Computed values

- KC [Immm, #71], (100) surface, 11.7 Å film: HSE03 surface electron affinity 0.95 eV
- Zn₂AsBr [R3m, #160], (11-20) surface, 4.0 Å film: LDA surface electron affinity 3.61 eV
- YSc₂InN₄ [I-4m2, #119], (100) surface, 11.6 Å film: RPBE surface electron affinity 2.22 eV
- NaNbO3 [R3c], (11-20) surface, 11.0 Å film: r²SCAN surface electron affinity 3.74 eV
- ordered W₀.₅Mo₀.₅Se₂ [Pmmn, #59], 2D form, 1 layer: rev-vdW-DF2 surface electron affinity 3.93 eV
- GaAs, (110) surface, 16.3 Å film: PBE surface electron affinity 4.17 eV [experiment: surface electron affinity 4.07 eV (single crystal, (110) face, photoelectric threshold minus gap)]
- CuPt-ordered GaP₀.₅As₀.₅, (11-20) surface, 8.0 Å film: WC+SOC surface electron affinity 4.06 eV
- Pb₃SSeTe [P3m1, #156], (11-20) surface, 10.9 Å film: PW91 surface electron affinity 3.96 eV
- Bi₂O₂Se [I4/mmm, #139], (101) surface, 3.7 Å film: HSEsol surface electron affinity 3.36 eV
- GaS, sheet, on the lattice of GaSe: r²SCAN+D3(BJ) electron affinity 4.30 eV
- HfZrSnSeS₅, 2D form: PBEsol electron affinity 5.49 eV
- alpha-Ga₂O₃ [R-3c, #167], (0001) surface, 6.8 Å film: PBE+D3(BJ) surface electron affinity 4.23 eV [experiment: Ga2O3 (β): surface electron affinity 4 eV (bulk)]
- GeSiO4 [Cmmm], (100) surface, 15.3 Å film: WC surface electron affinity 5.63 eV
- HfSn₂Se₆ [C2/m, #12], 2D form, 1 layer: HSE06@PBE surface electron affinity 5.32 eV
- SnO, sheet, -1.6% biaxial strain in its plane: PBE+D3 electron affinity 2.91 eV
- PbSe, 2D form, two layers, turned 180°, Pb over a hollow: LDA (remark: doubtful) electron affinity 5.67 eV
- beta-PtI₂, (010) surface, 12.8 Å film: optB88-vdW surface electron affinity 5.37 eV
- CoCl₂ [P-3m1, #164], 2D form, 3 layers: HSEsol surface electron affinity 4.21 eV
- Al2TeSe [R3m], sheet, 2 layers: PBE+D3(BJ) (remark: doubtful) surface electron affinity 3.68 eV
- InTe [P6₃/mmc, #194], 2D form, 1 layer: PBE+D3(BJ) surface electron affinity 3.84 eV
- galena (PbS), (001) surface, 5.9 Å film: PBEsol surface electron affinity 2.89 eV [experiment: PbS (Fm-3m): surface electron affinity 4.6 eV (300 K)]
- HfSnO₄ [Cmmm, #65], (010) surface, 13.6 Å film: LDA surface electron affinity 5.99 eV
- wurtzite InSb, (11-20) surface, 4.6 Å film: PBEsol surface electron affinity 3.70 eV [experiment: InSb (zincblende, F-43m): surface electron affinity 4.59 eV (298 K)]
- TiO₂ (anatase), (100) surface, 3.8 Å film: HSE06 surface electron affinity 4.27 eV [experiment: TiO2 (anatase, I41/amd): surface electron affinity 3.9 eV]